With r2SCAN, we obtain for NaRa3PdO6 (R-3c) an energy above hull of 0.0 meV/atom, a cohesive energy of 4.35 eV/atom, a states at Fermi level of 0.54 per eV per atom, an unenhanced Sommerfeld coefficient of 14.1 mJ/(mol K²), a density of 8.02 g/cm³ and a formation energy with spin-orbit coupling of -1.940 eV/atom.
Calculations on Sc₆Ni₅Pt (Cmmm, #65) with r2SCAN yield an energy above hull of 5 meV/atom, a cohesive energy of 5.04 eV/atom, a states at Fermi level of 0.64 per eV per atom, an unenhanced Sommerfeld coefficient of 18.0 mJ/(mol K²), a density of 6.57 g/cm³ and a formation energy with spin-orbit coupling of -0.609 eV/atom.
Calculations on ScCo₆Si₄ (P6̄m2, #187) with r2SCAN yield an energy above hull of 0.0 meV/atom, a cohesive energy of 5.15 eV/atom, a states at Fermi level of 0.45 per eV per atom, an unenhanced Sommerfeld coefficient of 11.7 mJ/(mol K²) and a density of 6.58 g/cm³.
Calculations on NaVTe₂ (C2/m, #12) with r2SCAN+rVV10 yield an energy above hull of 0.0 meV/atom, a cohesive energy of 3.55 eV/atom, a states at Fermi level of 0.25 per eV per atom, an unenhanced Sommerfeld coefficient of 2.36 mJ/(mol K²), a density of 5.28 g/cm³ and a formation energy with spin-orbit coupling of -0.778 eV/atom.
Calculations on La₂MgRh₄Bi₃ (P4̄m2, #115) with r2SCAN yield an energy above hull of 74 meV/atom, a cohesive energy of 4.44 eV/atom, a states at Fermi level of 0.53 per eV per atom, an unenhanced Sommerfeld coefficient of 12.5 mJ/(mol K²), a density of 9.88 g/cm³ and a formation energy with spin-orbit coupling of -0.578 eV/atom.
With r2SCAN, we obtain for MgAgAs (Pnma, #62) an energy above hull of 100 meV/atom, a cohesive energy of 2.83 eV/atom, a states at Fermi level of 0.007 per eV per atom, an unenhanced Sommerfeld coefficient of 0.051 mJ/(mol K²) and a density of 6.03 g/cm³.
Calculations on La₈MgAl₇O₂₄ (Pm3̄m, #221) with r2SCAN yield an energy above hull of 31 meV/atom, a cohesive energy of 6.68 eV/atom, a states at Fermi level of 0.35 per eV per atom, an unenhanced Sommerfeld coefficient of 32.8 mJ/(mol K²) and a density of 6.44 g/cm³.
Calculations on YHf2ZrN4 (Imma) with r2SCAN yield an energy above hull of 41 meV/atom, a cohesive energy of 7.15 eV/atom, a states at Fermi level of 0.25 per eV per atom, an unenhanced Sommerfeld coefficient of 4.72 mJ/(mol K²), a density of 9.98 g/cm³ and a formation energy with spin-orbit coupling of -1.931 eV/atom.
Calculations on Ca₃Ag₂Si₄ (C2/m, #12) with r2SCAN yield an energy above hull of 51 meV/atom, a cohesive energy of 3.85 eV/atom, a states at Fermi level of 0.38 per eV per atom, an unenhanced Sommerfeld coefficient of 8.10 mJ/(mol K²) and a density of 3.79 g/cm³.
With r2SCAN, we obtain for Ir2InSi (P2/m) an energy above hull of 101 meV/atom, a cohesive energy of 5.76 eV/atom, a states at Fermi level of 0.19 per eV per atom, an unenhanced Sommerfeld coefficient of 1.76 mJ/(mol K²), a density of 14.37 g/cm³ and a formation energy with spin-orbit coupling of -0.402 eV/atom.
Calculations on NbSnBi (Fddd, #70) with r2SCAN yield an energy above hull of 56 meV/atom, a cohesive energy of 4.05 eV/atom, a states at Fermi level of 0.39 per eV per atom, an unenhanced Sommerfeld coefficient of 2.76 mJ/(mol K²), a density of 9.93 g/cm³ and a formation energy with spin-orbit coupling of -0.020 eV/atom.
Calculations on Ba₂CaPt₇B₂ (R3̄m, #166) with r2SCAN yield an energy above hull of 0.0 meV/atom, a cohesive energy of 5.70 eV/atom, a states at Fermi level of 0.17 per eV per atom, an unenhanced Sommerfeld coefficient of 4.7 mJ/(mol K²), a density of 13.19 g/cm³ and a formation energy with spin-orbit coupling of -0.804 eV/atom.
Calculations on Tl2PuSnTe4 (P2/m) with r2SCAN+rVV10 yield an energy above hull of 30 meV/atom, a cohesive energy of 3.38 eV/atom, a states at Fermi level of 0.54 per eV per atom, an unenhanced Sommerfeld coefficient of 10.24 mJ/(mol K²), a density of 7.80 g/cm³ and a formation energy with spin-orbit coupling of -0.611 eV/atom.
Calculations on Mg₄Al₃ (P6₃/m, #176) with r2SCAN yield an energy above hull of 59 meV/atom, a cohesive energy of 2.48 eV/atom, a states at Fermi level of 0.45 per eV per atom, an unenhanced Sommerfeld coefficient of 7.42 mJ/(mol K²) and a density of 2.18 g/cm³. In experiments on Mg4Al3 (phase not stated), the density is 2.15 g/cm³.
Calculations on BaMg₆Zn₆ (Immm, #71) with r2SCAN yield an energy above hull of 39 meV/atom, a cohesive energy of 1.76 eV/atom, a states at Fermi level of 0.32 per eV per atom, an unenhanced Sommerfeld coefficient of 9.8 mJ/(mol K²) and a density of 4.38 g/cm³.
Calculations on NaCeAuSe3 (P21/m) with r2SCAN+rVV10 yield an energy above hull of 69 meV/atom, a cohesive energy of 4.16 eV/atom, a states at Fermi level of 0.48 per eV per atom, an unenhanced Sommerfeld coefficient of 6.78 mJ/(mol K²), a density of 6.47 g/cm³ and a formation energy with spin-orbit coupling of -1.261 eV/atom.